At the r²SCAN level, BaSrCl4 (P4/nmm) (2 + 2 superlattice) shows an isotropic average of the lattice thermal conductivity tensor at room temperature of 1.923 W m-1 K-1, a lattice thermal conductivity perpendicular to the c axis at room temperature of 2.049 W m-1 K-1, a lattice thermal conductivity κL along c at room temperature of 1.670 W m-1 K-1 and an isotopically pure lattice thermal conductivity κ_pure at room temperature, averaged over x, y and z of 1.938 W m-1 K-1. At the r²SCAN level, ordered Al0.5Ga0.5N (#129) (2/2 superlattice) shows an isotropic average of the lattice thermal conductivity tensor at room temperature of 19.59 W m-1 K-1, a lattice thermal conductivity perpendicular to the c axis at room temperature of 21.25 W m-1 K-1, a lattice thermal conductivity κL along c at room temperature of 16.26 W m-1 K-1 and an isotopically pure lattice thermal conductivity κ_pure at room temperature, averaged over x, y and z of 19.70 W m-1 K-1. According to PBEsol, Zr2SiGeO8 (#119) has an isotropic average of the lattice thermal conductivity tensor at room temperature of 12.74 W m-1 K-1, a lattice thermal conductivity perpendicular to the c axis at room temperature of 12.61 W m-1 K-1, a lattice thermal conductivity κL along c at room temperature of 12.99 W m-1 K-1 and an isotopically pure lattice thermal conductivity κ_pure at room temperature, averaged over x, y and z of 12.92 W m-1 K-1.